Simulation summary

Within r2SCAN+rVV10, amorphous In19Sn11Se70 (remark: a learned potential made the glass) is found to have a S_vib(300 K) of 5.16 k_B per atom and an energy of zero-point motion of 23.5 meV/atom.
cubic Sr24MnHf3O32 (Pm-3m) was studied in a learned potential, harmonic, on a structure that the potential relaxed and DFT didn't, where its edge ratio ν_high/ν_low of the lowest-lying vibrational band gap predicted by an ML potential (1 for a gapless spectrum) equals 1.03, its vibrational zero-point energy calculated with a machine learning force field equals 49.2 meV/atom and its harmonic lattice entropy at 298 K from ML force field phonons equals 1464 J/(mol K).